Computed values

1. orthorhombic Al4 Mg2 O18 Si5 (Cccm): DFT-r2SCAN S_vib(50 K) 17 J/(mol K), S_vib(100 K) 81 J/(mol K), S_vib(200 K) 246 J/(mol K), S_vib(298 K) 403 J/(mol K), S_vib(600 K) 783 J/(mol K), S_vib(1000 K) 1116 J/(mol K) [expt.: standard entropy 407.2 J/(mol K) (cordierite, 298.15 K)]
2. tetragonal calcium metatantalate (CaTa2O6) (P4₂/mnm): DFT-r2SCAN S_vib(50 K) 14.4 J/(mol K), S_vib(100 K) 46.8 J/(mol K), S_vib(200 K) 117.9 J/(mol K), S_vib(298 K) 180.0 J/(mol K), S_vib(600 K) 314.1 J/(mol K), S_vib(1000 K) 423.0 J/(mol K)
3. rhombohedral manganese aluminum titanium oxide (MnAl₂TiO₆) (R3): r2SCAN+U S_vib(50 K) 3 J/(mol K), S_vib(100 K) 21 J/(mol K), S_vib(200 K) 80 J/(mol K), S_vib(298 K) 141 J/(mol K), S_vib(600 K) 284 J/(mol K), S_vib(1000 K) 404 J/(mol K)
4. monoclinic O6 Se1 Sr3 (P2₁/c): DFT-r2SCAN S_vib(50 K) 20 J/(mol K), S_vib(100 K) 66 J/(mol K), S_vib(200 K) 154 J/(mol K), S_vib(298 K) 226 J/(mol K), S_vib(600 K) 379 J/(mol K), S_vib(1000 K) 501 J/(mol K)
5. tetragonal tristrontium aluminate (Sr3Al2O6) (I4/mmm): DFT-r2SCAN S_vib(50 K) 9 J/(mol K), S_vib(100 K) 46 J/(mol K), S_vib(200 K) 134 J/(mol K), S_vib(298 K) 211 J/(mol K), S_vib(600 K) 378 J/(mol K), S_vib(1000 K) 513 J/(mol K) [expt.: Sr3Al2O6 (Pa-3): standard entropy 255.38 J/(mol K) (298 K)]
6. alpha-lithium ditellurite (Li2Te2O5): r2SCAN+rVV10 S_vib(50 K) 17.1 J/(mol K), S_vib(100 K) 51.3 J/(mol K), S_vib(200 K) 123.3 J/(mol K), S_vib(298 K) 185.4 J/(mol K), S_vib(600 K) 320.4 J/(mol K), S_vib(1000 K) 429.3 J/(mol K)
7. orthorhombic magnesium gallium fluoride (MgGaF₅) (C222₁): DFT-r2SCAN S_vib(50 K) 6.3 J/(mol K), S_vib(100 K) 30.1 J/(mol K), S_vib(200 K) 88.9 J/(mol K), S_vib(298 K) 140.0 J/(mol K), S_vib(600 K) 248.5 J/(mol K), S_vib(1000 K) 334.6 J/(mol K)
8. MgO (Fm-3m): DFT-r2SCAN S_vib(50 K) 0.2 J/(mol K), S_vib(100 K) 2.6 J/(mol K), S_vib(200 K) 14.0 J/(mol K), S_vib(298 K) 26.8 J/(mol K), S_vib(600 K) 56.2 J/(mol K), S_vib(1000 K) 80.4 J/(mol K) [expt.: standard entropy 6.44 cal/(mol K) (periclase, 298 K)]
9. trigonal barium niobium molybdenum oxide (Ba₃Nb₂MoO₉) (P-3m1): r2SCAN+U S_vib(50 K) 24 J/(mol K), S_vib(100 K) 90 J/(mol K), S_vib(200 K) 228 J/(mol K), S_vib(298 K) 340 J/(mol K), S_vib(600 K) 574 J/(mol K), S_vib(1000 K) 759 J/(mol K)
10. rhombohedral In1 O8 Rb1 Se2 (R-3): DFT-r2SCAN S_vib(50 K) 40 J/(mol K), S_vib(100 K) 103 J/(mol K), S_vib(200 K) 209 J/(mol K), S_vib(298 K) 290 J/(mol K), S_vib(600 K) 464 J/(mol K), S_vib(1000 K) 608 J/(mol K)
11. TlAgI2 (I4/mcm): r2SCAN+rVV10 S_vib(50 K) 70.8 J/(mol K), S_vib(100 K) 129.6 J/(mol K), S_vib(200 K) 196.0 J/(mol K), S_vib(298 K) 235.2 J/(mol K), S_vib(600 K) 304.4 J/(mol K), S_vib(1000 K) 355.6 J/(mol K)
12. LuTiO₃ perovskite: r2SCAN+U S_vib(50 K) 7.5 J/(mol K), S_vib(100 K) 26.0 J/(mol K), S_vib(200 K) 66.0 J/(mol K), S_vib(298 K) 101.5 J/(mol K), S_vib(600 K) 178.0 J/(mol K), S_vib(1000 K) 239.0 J/(mol K)
13. CaTiTeO6 (P-31c): DFT-r2SCAN S_vib(50 K) 9.0 J/(mol K), S_vib(100 K) 36.0 J/(mol K), S_vib(200 K) 99.9 J/(mol K), S_vib(298 K) 157.5 J/(mol K), S_vib(600 K) 288.9 J/(mol K), S_vib(1000 K) 396.9 J/(mol K)
14. cubic ordered InSb₀.₁₂₅As₀.₈₇₅ (F-43m): r2SCAN+rVV10 S_vib(50 K) 13.2 J/(mol K), S_vib(100 K) 31.8 J/(mol K), S_vib(200 K) 59.8 J/(mol K), S_vib(298 K) 78.4 J/(mol K), S_vib(600 K) 112.4 J/(mol K), S_vib(1000 K) 137.6 J/(mol K)
15. rhombohedral Al6 C3 N2 (R-3m): DFT-r2SCAN S_vib(50 K) 2 J/(mol K), S_vib(100 K) 15 J/(mol K), S_vib(200 K) 70 J/(mol K), S_vib(298 K) 130 J/(mol K), S_vib(600 K) 279 J/(mol K), S_vib(1000 K) 409 J/(mol K)
16. tetragonal hafnium telluride (Hf₃Te₂) (I4/mmm): r2SCAN+rVV10 S_vib(50 K) 28.0 J/(mol K), S_vib(100 K) 81.5 J/(mol K), S_vib(200 K) 156.5 J/(mol K), S_vib(298 K) 204.0 J/(mol K), S_vib(600 K) 290.0 J/(mol K), S_vib(1000 K) 353.5 J/(mol K)
17. MoO2 (R3m): r2SCAN+U+rVV10 S_vib(50 K) 1.8 J/(mol K), S_vib(100 K) 6.9 J/(mol K), S_vib(200 K) 22.5 J/(mol K), S_vib(298 K) 39.9 J/(mol K), S_vib(600 K) 81.9 J/(mol K), S_vib(1000 K) 117.6 J/(mol K) [expt.: MoO2 (P21/c): standard entropy 46.3 J/(mol K) (298 K)]
18. telluronevskite (Bi₃TeSe₂): r2SCAN+rVV10 S_vib(50 K) 64.2 J/(mol K), S_vib(100 K) 141.0 J/(mol K), S_vib(200 K) 235.8 J/(mol K), S_vib(298 K) 294.0 J/(mol K), S_vib(600 K) 397.8 J/(mol K), S_vib(1000 K) 474.0 J/(mol K)
19. Ac (Fm-3m): DFT-r2SCAN S_vib(50 K) 20.9 J/(mol K), S_vib(100 K) 36.8 J/(mol K), S_vib(200 K) 53.7 J/(mol K), S_vib(298 K) 63.6 J/(mol K), S_vib(600 K) 81.0 J/(mol K), S_vib(1000 K) 93.8 J/(mol K)
20. cubic terbium gold antimonide (Tb₃Au₃Sb₄) (I-43d): DFT-r2SCAN S_vib(50 K) 78 J/(mol K), S_vib(100 K) 198 J/(mol K), S_vib(200 K) 353 J/(mol K), S_vib(298 K) 450 J/(mol K), S_vib(600 K) 622 J/(mol K), S_vib(1000 K) 749 J/(mol K)
21. tetragonal titanium iron silicide (TiFe₄Si₃) (P4/mmm): DFT-r2SCAN S_vib(50 K) 2.4 J/(mol K), S_vib(100 K) 20.0 J/(mol K), S_vib(200 K) 85.6 J/(mol K), S_vib(298 K) 145.6 J/(mol K), S_vib(600 K) 272.0 J/(mol K), S_vib(1000 K) 370.4 J/(mol K)
22. rhombohedral gadolinium iridium oxide (Gd₆IrO₁₂) (R-3): DFT-r2SCAN S_vib(50 K) 34 J/(mol K), S_vib(100 K) 118 J/(mol K), S_vib(200 K) 289 J/(mol K), S_vib(298 K) 429 J/(mol K), S_vib(600 K) 722 J/(mol K), S_vib(1000 K) 956 J/(mol K)
23. tetragonal silver copper indium telluride (AgCuIn₂Te₄) (I-42m): r2SCAN+rVV10 S_vib(50 K) 73.6 J/(mol K), S_vib(100 K) 164.0 J/(mol K), S_vib(200 K) 285.6 J/(mol K), S_vib(298 K) 361.6 J/(mol K), S_vib(600 K) 499.2 J/(mol K), S_vib(1000 K) 600.8 J/(mol K)
24. hexagonal aluminium selenite (Al2(SeO3)3) (P6₃/m): DFT-r2SCAN S_vib(50 K) 15 J/(mol K), S_vib(100 K) 57 J/(mol K), S_vib(200 K) 155 J/(mol K), S_vib(298 K) 244 J/(mol K), S_vib(600 K) 442 J/(mol K), S_vib(1000 K) 609 J/(mol K)
25. tetragonal barium manganese niobium oxide (Ba₂MnNbO₆) (I4/mmm): r2SCAN+U S_vib(50 K) 15 J/(mol K), S_vib(100 K) 59 J/(mol K), S_vib(200 K) 151 J/(mol K), S_vib(298 K) 226 J/(mol K), S_vib(600 K) 381 J/(mol K), S_vib(1000 K) 504 J/(mol K)
26. CeFe2Si2 (I4/mmm): DFT-r2SCAN S_vib(50 K) 9.0 J/(mol K), S_vib(100 K) 37.5 J/(mol K), S_vib(200 K) 94.5 J/(mol K), S_vib(298 K) 137.0 J/(mol K), S_vib(600 K) 219.5 J/(mol K), S_vib(1000 K) 282.0 J/(mol K)
27. monoclinic lanthanum aluminum telluride (LaAlTe₂) (Pm): r2SCAN+rVV10 S_vib(50 K) 22.4 J/(mol K), S_vib(100 K) 63.2 J/(mol K), S_vib(200 K) 121.2 J/(mol K), S_vib(298 K) 158.8 J/(mol K), S_vib(600 K) 227.2 J/(mol K), S_vib(1000 K) 277.6 J/(mol K)
28. hexagonal silver copper gallium oxide (AgCuGa₂O₄) (P-6m2): DFT-r2SCAN S_vib(50 K) 13.6 J/(mol K), S_vib(100 K) 46.4 J/(mol K), S_vib(200 K) 113.6 J/(mol K), S_vib(298 K) 169.6 J/(mol K), S_vib(600 K) 290.4 J/(mol K), S_vib(1000 K) 388.0 J/(mol K)
29. SnBSe3 (P1): r2SCAN+rVV10 S_vib(50 K) 27.5 J/(mol K), S_vib(100 K) 67.0 J/(mol K), S_vib(200 K) 126.5 J/(mol K), S_vib(298 K) 168.0 J/(mol K), S_vib(600 K) 249.0 J/(mol K), S_vib(1000 K) 311.0 J/(mol K)
30. monoclinic strontium tantalum fluoride (SrTaF₇) (P2₁/m): DFT-r2SCAN S_vib(50 K) 23.4 J/(mol K), S_vib(100 K) 70.2 J/(mol K), S_vib(200 K) 156.6 J/(mol K), S_vib(298 K) 225.0 J/(mol K), S_vib(600 K) 365.4 J/(mol K), S_vib(1000 K) 477.0 J/(mol K)
31. monoclinic Al2 Ge1 O7 Sr2 (P2₁): DFT-r2SCAN S_vib(50 K) 16 J/(mol K), S_vib(100 K) 59 J/(mol K), S_vib(200 K) 151 J/(mol K), S_vib(298 K) 229 J/(mol K), S_vib(600 K) 402 J/(mol K), S_vib(1000 K) 546 J/(mol K)
32. trigonal O6 Sr1 Te1 Ti1 (P-31c): DFT-r2SCAN S_vib(50 K) 13.5 J/(mol K), S_vib(100 K) 45.9 J/(mol K), S_vib(200 K) 112.5 J/(mol K), S_vib(298 K) 171.9 J/(mol K), S_vib(600 K) 304.2 J/(mol K), S_vib(1000 K) 412.2 J/(mol K)